Computed values

calcium imide (space group R3m); vdW-DF3-opt2; volume 11.1 Å³ per atom
ZrP2S6 (space group P42/m), arsenic-for-sulfur substitution, site 4j at 0.18 0.84 0; r²SCAN with HSE06 band edges; emission width at 300 K (hole capture at charge -1) 0.37 eV
Tl3POS3 (space group P63); r²SCAN+rVV10; mean Bader charge (Tl) 0.65 e; mean Bader charge (P) 2.28 e; mean Bader charge (O) -1.48 e; mean Bader charge (S) -0.91 e
CdCuBr4 (space group P21/c); r²SCAN+rVV10; electron mass within layers 15 m_e; electron density of states mass 11 m_e; effective density of conduction states at 300 K 9.5e+20 per cm³; distance to the next conduction band of its spin 0.00 eV; hole mass 3.4 m_e; hole mass within layers 2.6 m_e
PbCaRb2Br6 (space group Fm-3m); HSE06; theoretical band gap 4.64 eV
GaMn4C2As (space group P-6m2), at 4.5 GPa; PBEsol; net magnetic moment 0.79 μB per atom
Al2Mo3Nb3 (space group R32); r²SCAN; reflectance (450 nm) 57 %; reflectance (550 nm) 55 %; reflectance (633 nm) 57 %; reflectance (650 nm) 57 %
MnLi3AsO6 (space group C2); r²SCAN+U; theoretical band gap 3.14 eV
omega-phase titanium, +0.75% uniaxial strain along [0001]; GFN1-xTB (tight binding); energy relative to the unstrained cell 1.075 meV/atom; uniaxial stress, positive in tension 1.512 GPa
Zn2Pd2Ba (space group I4/mmm); r²SCAN; volume 20.9 Å³ per atom
RhScSb (space group F-43m); PBEsol with spin–orbit coupling; plasma energy 4.2 eV; root mean square Fermi speed 0.39 ×10⁶ m/s; states of both spins at Fermi level 0.92 per eV per atom; electron phonon coupling lambda 0.43; transport electron phonon coupling 0.45; phonon energy below which half of the transport coupling lies 18 meV
Sr3OSe2 (space group C2/c); r²SCAN+rVV10; theoretical least direct gap 3.17 eV